DFT results

1. hexagonal antiperovskite Ba₃SbN (P6₃/mmc): r2SCAN+rVV10 vibrational entropy (50 K) 47.0 J/(mol K), vibrational entropy (100 K) 103.5 J/(mol K), vibrational entropy (200 K) 176.5 J/(mol K), vibrational entropy (298 K) 223.0 J/(mol K), vibrational entropy (600 K) 308.0 J/(mol K), vibrational entropy (1000 K) 371.5 J/(mol K)
2. Ag2MnAlSe4 (I-4): r2SCAN+rVV10 vibrational entropy (50 K) 64.0 J/(mol K), vibrational entropy (100 K) 139.2 J/(mol K), vibrational entropy (200 K) 248.8 J/(mol K), vibrational entropy (298 K) 322.4 J/(mol K), vibrational entropy (600 K) 456.8 J/(mol K), vibrational entropy (1000 K) 558.4 J/(mol K)
3. Ba₂PdZrO₆ (Fm3̄m): r2SCAN vibrational entropy (50 K) 15 J/(mol K), vibrational entropy (100 K) 58 J/(mol K), vibrational entropy (200 K) 150 J/(mol K), vibrational entropy (298 K) 225 J/(mol K), vibrational entropy (600 K) 380 J/(mol K), vibrational entropy (1000 K) 503 J/(mol K)
4. CuCrS2 (R3m): r2SCAN vibrational entropy (50 K) 10.4 J/(mol K), vibrational entropy (100 K) 33.6 J/(mol K), vibrational entropy (200 K) 78.8 J/(mol K), vibrational entropy (298 K) 112.4 J/(mol K), vibrational entropy (600 K) 178.4 J/(mol K), vibrational entropy (1000 K) 228.4 J/(mol K)
5. RbLaSe₄ (P4/nbm): r2SCAN+rVV10 vibrational entropy (50 K) 43.8 J/(mol K), vibrational entropy (100 K) 110.4 J/(mol K), vibrational entropy (200 K) 200.4 J/(mol K), vibrational entropy (298 K) 257.4 J/(mol K), vibrational entropy (600 K) 360.0 J/(mol K), vibrational entropy (1000 K) 436.2 J/(mol K)
6. HoMoO4Cl (C2/m): r2SCAN vibrational entropy (50 K) 17.5 J/(mol K), vibrational entropy (100 K) 55.3 J/(mol K), vibrational entropy (200 K) 123.2 J/(mol K), vibrational entropy (298 K) 174.3 J/(mol K), vibrational entropy (600 K) 280.0 J/(mol K), vibrational entropy (1000 K) 364.7 J/(mol K)
7. MgHgSe₂ (Pmn2₁): r2SCAN+rVV10 vibrational entropy (50 K) 39.2 J/(mol K), vibrational entropy (100 K) 76.8 J/(mol K), vibrational entropy (200 K) 132.0 J/(mol K), vibrational entropy (298 K) 168.8 J/(mol K), vibrational entropy (600 K) 236.4 J/(mol K), vibrational entropy (1000 K) 286.8 J/(mol K)
8. KNdTe₄ (P4/nbm): r2SCAN+rVV10 vibrational entropy (50 K) 52.2 J/(mol K), vibrational entropy (100 K) 126.0 J/(mol K), vibrational entropy (200 K) 219.6 J/(mol K), vibrational entropy (298 K) 277.8 J/(mol K), vibrational entropy (600 K) 381.0 J/(mol K), vibrational entropy (1000 K) 457.2 J/(mol K)
9. Ge₂SeS (R3m): r2SCAN+rVV10 vibrational entropy (50 K) 28.4 J/(mol K), vibrational entropy (100 K) 63.6 J/(mol K), vibrational entropy (200 K) 117.6 J/(mol K), vibrational entropy (298 K) 154.0 J/(mol K), vibrational entropy (600 K) 221.6 J/(mol K), vibrational entropy (1000 K) 272.0 J/(mol K)
10. Na₂Mg₂AsP (P4mm): r2SCAN vibrational entropy (50 K) 18.0 J/(mol K), vibrational entropy (100 K) 61.2 J/(mol K), vibrational entropy (200 K) 136.2 J/(mol K), vibrational entropy (298 K) 189.6 J/(mol K), vibrational entropy (600 K) 289.8 J/(mol K), vibrational entropy (1000 K) 365.4 J/(mol K)
11. barylite (BaBe₂Si₂O₇) (Pnma): r2SCAN vibrational entropy (50 K) 12 J/(mol K), vibrational entropy (100 K) 42 J/(mol K), vibrational entropy (200 K) 109 J/(mol K), vibrational entropy (298 K) 172 J/(mol K), vibrational entropy (600 K) 326 J/(mol K), vibrational entropy (1000 K) 464 J/(mol K)
12. IrPdB (Fdd2): r2SCAN vibrational entropy (50 K) 8.7 J/(mol K), vibrational entropy (100 K) 27.9 J/(mol K), vibrational entropy (200 K) 60.3 J/(mol K), vibrational entropy (298 K) 84.3 J/(mol K), vibrational entropy (600 K) 132.0 J/(mol K), vibrational entropy (1000 K) 168.9 J/(mol K)
13. Cd₂P₂Se₆ (R3̄): r2SCAN+rVV10 vibrational entropy (50 K) 62 J/(mol K), vibrational entropy (100 K) 152 J/(mol K), vibrational entropy (200 K) 283 J/(mol K), vibrational entropy (298 K) 372 J/(mol K), vibrational entropy (600 K) 538 J/(mol K), vibrational entropy (1000 K) 664 J/(mol K)
14. K₃YF₆ (P2₁/c): r2SCAN vibrational entropy (50 K) 44 J/(mol K), vibrational entropy (100 K) 120 J/(mol K), vibrational entropy (200 K) 244 J/(mol K), vibrational entropy (298 K) 331 J/(mol K), vibrational entropy (600 K) 497 J/(mol K), vibrational entropy (1000 K) 622 J/(mol K)
15. Eu(OH)I (C2/m): r2SCAN vibrational entropy (50 K) 26.8 J/(mol K), vibrational entropy (100 K) 57.6 J/(mol K), vibrational entropy (200 K) 100.4 J/(mol K), vibrational entropy (298 K) 130.4 J/(mol K), vibrational entropy (600 K) 189.6 J/(mol K), vibrational entropy (1000 K) 235.2 J/(mol K)
16. BaAu₂GeSe₃S (P1): r2SCAN+rVV10 vibrational entropy (50 K) 73.6 J/(mol K), vibrational entropy (100 K) 154.4 J/(mol K), vibrational entropy (200 K) 267.2 J/(mol K), vibrational entropy (298 K) 340.8 J/(mol K), vibrational entropy (600 K) 476.8 J/(mol K), vibrational entropy (1000 K) 577.6 J/(mol K)
17. BaCuSi₂P₃ (P2₁/m): r2SCAN vibrational entropy (50 K) 26.6 J/(mol K), vibrational entropy (100 K) 70.7 J/(mol K), vibrational entropy (200 K) 147.0 J/(mol K), vibrational entropy (298 K) 203.7 J/(mol K), vibrational entropy (600 K) 316.4 J/(mol K), vibrational entropy (1000 K) 403.9 J/(mol K)
18. CuAl₂Cl₈ (P2₁/c): r2SCAN+rVV10 vibrational entropy (50 K) 63 J/(mol K), vibrational entropy (100 K) 151 J/(mol K), vibrational entropy (200 K) 284 J/(mol K), vibrational entropy (298 K) 376 J/(mol K), vibrational entropy (600 K) 557 J/(mol K), vibrational entropy (1000 K) 694 J/(mol K)
19. K₂NaGaAs₂ (Ibam): r2SCAN+rVV10 vibrational entropy (50 K) 28.8 J/(mol K), vibrational entropy (100 K) 86.4 J/(mol K), vibrational entropy (200 K) 173.4 J/(mol K), vibrational entropy (298 K) 229.8 J/(mol K), vibrational entropy (600 K) 331.8 J/(mol K), vibrational entropy (1000 K) 408.0 J/(mol K)
20. Cu(BF₄)₂ (C2/m): r2SCAN+rVV10 vibrational entropy (50 K) 32 J/(mol K), vibrational entropy (100 K) 82 J/(mol K), vibrational entropy (200 K) 167 J/(mol K), vibrational entropy (298 K) 235 J/(mol K), vibrational entropy (600 K) 387 J/(mol K), vibrational entropy (1000 K) 516 J/(mol K)
21. La3AuO6 (P2/m): r2SCAN vibrational entropy (50 K) 23 J/(mol K), vibrational entropy (100 K) 74 J/(mol K), vibrational entropy (200 K) 172 J/(mol K), vibrational entropy (298 K) 249 J/(mol K), vibrational entropy (600 K) 406 J/(mol K), vibrational entropy (1000 K) 530 J/(mol K)
22. YAl2Ge2 (P-3m1): r2SCAN vibrational entropy (50 K) 13.0 J/(mol K), vibrational entropy (100 K) 47.5 J/(mol K), vibrational entropy (200 K) 109.5 J/(mol K), vibrational entropy (298 K) 153.5 J/(mol K), vibrational entropy (600 K) 236.5 J/(mol K), vibrational entropy (1000 K) 299.5 J/(mol K)
23. ZnMnF₆ (P3̄1c): r2SCAN+U vibrational entropy (50 K) 10.4 J/(mol K), vibrational entropy (100 K) 41.6 J/(mol K), vibrational entropy (200 K) 112.0 J/(mol K), vibrational entropy (298 K) 170.4 J/(mol K), vibrational entropy (600 K) 293.6 J/(mol K), vibrational entropy (1000 K) 392.0 J/(mol K)
24. Cu₂CdGeSe₃S (Cm): r2SCAN vibrational entropy (50 K) 44.8 J/(mol K), vibrational entropy (100 K) 115.2 J/(mol K), vibrational entropy (200 K) 224.0 J/(mol K), vibrational entropy (298 K) 296.8 J/(mol K), vibrational entropy (600 K) 432.0 J/(mol K), vibrational entropy (1000 K) 532.8 J/(mol K)
25. LaAcO2Te (I4mm): r2SCAN vibrational entropy (50 K) 23.0 J/(mol K), vibrational entropy (100 K) 62.0 J/(mol K), vibrational entropy (200 K) 121.5 J/(mol K), vibrational entropy (298 K) 164.0 J/(mol K), vibrational entropy (600 K) 246.0 J/(mol K), vibrational entropy (1000 K) 309.0 J/(mol K)
26. Ti₆O (P3̄1c): r2SCAN vibrational entropy (50 K) 7.0 J/(mol K), vibrational entropy (100 K) 37.1 J/(mol K), vibrational entropy (200 K) 109.2 J/(mol K), vibrational entropy (298 K) 165.9 J/(mol K), vibrational entropy (600 K) 278.6 J/(mol K), vibrational entropy (1000 K) 365.4 J/(mol K)
27. Ag₆SiF₁₂ (R3̄): r2SCAN vibrational entropy (50 K) 118 J/(mol K), vibrational entropy (100 K) 264 J/(mol K), vibrational entropy (200 K) 483 J/(mol K), vibrational entropy (298 K) 640 J/(mol K), vibrational entropy (600 K) 948 J/(mol K), vibrational entropy (1000 K) 1184 J/(mol K)
28. Ni₄Pt (I4/m): r2SCAN vibrational entropy (50 K) 9.5 J/(mol K), vibrational entropy (100 K) 42.5 J/(mol K), vibrational entropy (200 K) 106.0 J/(mol K), vibrational entropy (298 K) 150.5 J/(mol K), vibrational entropy (600 K) 234.5 J/(mol K), vibrational entropy (1000 K) 297.5 J/(mol K)
29. Ag₂FeSiS₄ (Pc): r2SCAN vibrational entropy (50 K) 45.6 J/(mol K), vibrational entropy (100 K) 102.4 J/(mol K), vibrational entropy (200 K) 195.2 J/(mol K), vibrational entropy (298 K) 262.4 J/(mol K), vibrational entropy (600 K) 392.8 J/(mol K), vibrational entropy (1000 K) 492.8 J/(mol K)
30. 4H-Ag: r2SCAN vibrational entropy (50 K) 6.6 J/(mol K), vibrational entropy (100 K) 18.3 J/(mol K), vibrational entropy (200 K) 33.8 J/(mol K), vibrational entropy (298 K) 43.4 J/(mol K), vibrational entropy (600 K) 60.7 J/(mol K), vibrational entropy (1000 K) 73.4 J/(mol K); vs experimental value: Ag (fcc, Fm-3m): standard entropy = 42.6 J/(mol K) (298 K)
31. CsLuS2 (P63/mmc): r2SCAN+rVV10 vibrational entropy (50 K) 21.6 J/(mol K), vibrational entropy (100 K) 56.8 J/(mol K), vibrational entropy (200 K) 110.8 J/(mol K), vibrational entropy (298 K) 147.2 J/(mol K), vibrational entropy (600 K) 214.8 J/(mol K), vibrational entropy (1000 K) 265.2 J/(mol K)
32. Cd₂FeGeO₄ (P1): r2SCAN+U vibrational entropy (50 K) 27.2 J/(mol K), vibrational entropy (100 K) 76.0 J/(mol K), vibrational entropy (200 K) 158.4 J/(mol K), vibrational entropy (298 K) 220.0 J/(mol K), vibrational entropy (600 K) 345.6 J/(mol K), vibrational entropy (1000 K) 444.0 J/(mol K)